Simulation summary

Calculations on Li2TiO3 [C2/c] with DFT-PBEsol yield an average high-frequency dielectric constant of 5.309 and a direction-averaged n(0) of 2.304.

With r2SCAN+rVV10, we obtain for barium lanthanum rhodium silicide (Ba2LaRh3Si3) [Pmmn] a ρ_calc of 5.75 g cm⁻³, a signed distance to the hull of all other phases (positive above) of 43 meV atom⁻¹, a cohesive energy (E_coh) of 5.38 eV/atom and a Fermi-level density of states of 0.49 per eV per atom.

With r2SCAN+rVV10, we obtain for TlNdTe2 [R-3m] a volume of 36.1 Å^3/atom.

Calculations on manganese scandium molybdenum oxide (Mn2ScMoO6) [R3] with DFT (r2SCAN) yield a ρ_calc of 5.09 g cm⁻³ and a cohesive energy (E_coh) of 5.76 eV/atom.